Q: What does r2SCAN, harmonic give for NdAuSb (P6₃/mmc, no. 194)?
A: The entropy of lattice vibrations at 298 K at the r2SCAN level is 138.0 J/(mol K), the r2SCAN minimum phonon frequency ω_min over cell-doubling modes (< 0 if imaginary) is 21 cm-1, the max. phonon frequency at q = 0 (r2SCAN, without NAC) is 138 cm-1, the centre of gravity of the r²SCAN vibrational density of states is 98 cm-1, the r2SCAN ZPE is 18.3 meV atom⁻¹ and the r2SCAN imaginary soft-mode frequency (most negative value, 0 if none) is 0 cm-1.

Q: What does r2SCAN+rVV10, harmonic give for Ca2SbI (R-3m)?
A: The entropy of lattice vibrations at 298 K at the r2SCAN level is 172.4 J/(mol K), the r2SCAN minimum phonon frequency ω_min over cell-doubling modes (< 0 if imaginary) is 37 cm-1, the max. phonon frequency at q = 0 (r2SCAN, without NAC) is 210 cm-1, the centre of gravity of the r²SCAN vibrational density of states is 118 cm-1, the r2SCAN ZPE is 21.9 meV atom⁻¹ and the ratio of upper to lower edge energy of the lowest-energy phonon gap with the r2SCAN meta-GGA (taken as 1 if gapless) is 1.47.

Task: estimate the r2SCAN, harmonic result for Nd₃Cu₄Sn₄ (Immm, no. 71).
Answer: entropy of lattice vibrations at 298 K at the r2SCAN level 451 J/(mol K), r2SCAN minimum phonon frequency ω_min over cell-doubling modes (< 0 if imaginary) 42 cm-1, max. phonon frequency at q = 0 (r2SCAN, without NAC) 194 cm-1, centre of gravity of the r²SCAN vibrational density of states 118 cm-1, r2SCAN ZPE 22.0 meV atom⁻¹ and r2SCAN imaginary soft-mode frequency (most negative value, 0 if none) 0 cm-1

Task: estimate the r2SCAN+rVV10, harmonic result for BaAuSb (P6₃/mmc, no. 194).
Answer: entropy of lattice vibrations at 298 K at the r2SCAN level 147.3 J/(mol K), r2SCAN minimum phonon frequency ω_min over cell-doubling modes (< 0 if imaginary) 31 cm-1, max. phonon frequency at q = 0 (r2SCAN, without NAC) 137 cm-1, centre of gravity of the r²SCAN vibrational density of states 87 cm-1, r2SCAN ZPE 16.2 meV atom⁻¹ and ratio of upper to lower edge energy of the lowest-energy phonon gap with the r2SCAN meta-GGA (taken as 1 if gapless) 1.12

Task: estimate the r2SCAN, harmonic result for Li₉Zn₂P₂F₇ (Pm, no. 6).
Answer: entropy of lattice vibrations at 298 K at the r2SCAN level 398 J/(mol K), r2SCAN minimum phonon frequency ω_min over cell-doubling modes (< 0 if imaginary) 13 cm-1, max. phonon frequency at q = 0 (r2SCAN, without NAC) 646 cm-1, centre of gravity of the r²SCAN vibrational density of states 306 cm-1, r2SCAN ZPE 56.9 meV atom⁻¹ and r2SCAN imaginary soft-mode frequency (most negative value, 0 if none) 0 cm-1

Task: estimate the harmonic phonons (r2SCAN, with PBE+U's Born charges) result for MgNpO₄ (Cmmm, no. 65).
Answer: entropy of lattice vibrations at 298 K at the r2SCAN level 120.0 J/(mol K), r2SCAN minimum phonon frequency ω_min over cell-doubling modes (< 0 if imaginary) 44 cm-1, max. phonon frequency at q = 0 (r2SCAN, without NAC) 735 cm-1, centre of gravity of the r²SCAN vibrational density of states 341 cm-1, r2SCAN ZPE 63.5 meV atom⁻¹ and r2SCAN imaginary soft-mode frequency (most negative value, 0 if none) 0 cm-1

Q: What does r2SCAN, harmonic give for cubic perovskite CaNiH₃?
A: The entropy of lattice vibrations at 298 K at the r2SCAN level is 64.5 J/(mol K), the r2SCAN minimum phonon frequency ω_min over cell-doubling modes (< 0 if imaginary) is 136 cm-1, the max. phonon frequency at q = 0 (r2SCAN, without NAC) is 1179 cm-1, the centre of gravity of the r²SCAN vibrational density of states is 649 cm-1, the r2SCAN ZPE is 120.7 meV atom⁻¹ and the r2SCAN imaginary soft-mode frequency (most negative value, 0 if none) is 0 cm-1.